Computed values

1. monoclinic HgNaS (C2/m), in the NaHgSe lattice: TM (remark: doubtful: it relaxed to a cell whose proportions differ from the given one's by over 8%) computed direct band gap 1.872 eV
2. tetragonal Li2MgSiTe4 (I-42m), -1% uniaxial strain parallel to [100]: DFT-r2SCAN unit cell dimension c 12.66 Å, mass density 3.949 g/cm^3, mean NN distance 2.616 Å, shortest Li–neighbor distance in the first coordination shell 2.729 Å, longest Li bond length in the first coordination shell 2.731 Å, ⟨ε⊥⟩ 0.405 %
3. Y5Ru4Pt (P4/mmm): DFT-r2SCAN real part ε1 of the complex permittivity for 633 nm light -3.6, absorptive part ε2 of the complex permittivity for 633 nm light 13
4. monoclinic P6Sc5Zr (C2/m): DFT-r2SCAN real part ε1 of the complex permittivity for 633 nm light 10, absorptive part ε2 of the complex permittivity for 633 nm light 13
5. rhombohedral barium hexafluorosilicate (R-3m), point defect V_F: DFT-HSE06 (+/0) charge transition level above the VBM 6.80 eV, (+/0) charge transition level below the CBM 3.36 eV, (0/-) charge transition level above the VBM 7.46 eV, (0/-) charge transition level below the CBM 2.70 eV
6. LaPtAgAl2 (P4/nmm): DFT-r2SCAN n(La 5d) per atom summed over filled states 2.1, occupied La 5d band center relative to the Fermi level -2.26 eV, n(La 4f) per atom summed over filled states 0.2, occupied La 4f band center relative to the Fermi level -1.81 eV, n(Pt 5d) per atom summed over filled states 9.0, occupied Pt 5d band center relative to the Fermi level -3.74 eV
7. Na2Pd3O7 (P-1): DFT-r2SCAN n(Pd 4d) per atom summed over filled states 7.9, Pd 4d-band center vs. VBM (occupied states) -4.02 eV, n(O 2p) per atom summed over filled states 4.9, O 2p-band center vs. VBM (occupied states) -3.29 eV
8. Pa-3 MgSe2(110) on P-3m1 CaMg2N2(0001): r²SCAN+rVV10 interface separation energy 1.01 J/m², closest atomic contact across the interface 1.93 Å, interfacial dipole 1.43 eV
9. Zr4CP2N (P-3m1): DFT-r2SCAN principal component of the electric field gradient at the carbon site 0.31 ×10²¹ V/m², carbon electric field gradient (EFG) asymmetry parameter 0.00, principal component of the electric field gradient at the phosphorus site -0.59 ×10²¹ V/m², phosphorus electric field gradient (EFG) asymmetry parameter 0.00, principal component of the electric field gradient at the nitrogen site -0.08 ×10²¹ V/m², nitrogen electric field gradient (EFG) asymmetry parameter 0.00
10. monoclinic C3H6BiN9O (P2_1/c): r²SCAN+rVV10 principal component of the electric field gradient at the bismuth site -10.9 ×10²¹ V/m², bismuth electric field gradient (EFG) asymmetry parameter 0.46, absolute value of the nuclear quadrupole coupling constant of bismuth 112 MHz, Bi NQR frequency ν_NQR (highest line) 18.3 MHz, principal component of the electric field gradient at the oxygen site -16.4 ×10²¹ V/m², oxygen electric field gradient (EFG) asymmetry parameter 0.08
11. orthorhombic Cl3K2Tl (Immm), under biaxial strain of +1.5% in the (100) plane: DFT-r2SCAN volume 32 A^3/atom
12. monoclinic CuLa2OP2 (C2/m), under biaxial strain of -1% in the (001) plane: DFT-r2SCAN computed VBM–CBM gap 0.0 eV
13. triclinic AuCl8H2Tl (P-1): r²SCAN+rVV10 shifted to the HSE06 gap direct optical absorption onset E_onset at 1 μm⁻¹ 3.13 eV, computed absorption threshold measured from the band-gap energy 0.26 eV, direct optical absorption onset E_onset at 10 μm⁻¹ 3.52 eV, direct absorption coefficient at 589 nm 0.00 per μm, ideal PCE at 0.5 μm absorber thickness (direct transitions only) 3.4 %
14. Ba6RhPdAg2 (P21/c): DFT-r2SCAN principal component of the electric field gradient at the silver site 2.90 ×10²¹ V/m², silver electric field gradient (EFG) asymmetry parameter 0.46
15. orthorhombic lithium gallium selenide: DFT-r2SCAN electron DOS effective mass 0.31 m_0, Nc at 300 K 4.2e+18 per cm³, ΔE to next CB 0.45 eV, hole effective mass 0.92 m_0, valence band DOS mass 1.1 m_0, effective valence band density of states (300 K) 3e+19 per cm³
16. rhombohedral MnNi4Zn3 (R-3m): DFT-r2SCAN (remark: metallic, and in good metals electrons carry most of the heat) bulk/shear modulus ratio 2.44, vl 5.44 km/s, shear sound velocity 2.80 km/s, average elastic wave velocity vm 3.14 km/s, Debye temperature 411 K, minimum lattice thermal conductivity 1.2 W/m·K